First-principles data

Calculations on strontium tungsten nitride (Sr₃WN₃) (#63) with DFT (r2SCAN) yield a density of states at the Fermi level of 0.34 per eV per atom. With r2SCAN+rVV10, we obtain for Y₅GeBi₄ (#87) a density of states at the Fermi level of 0.26 per eV per atom.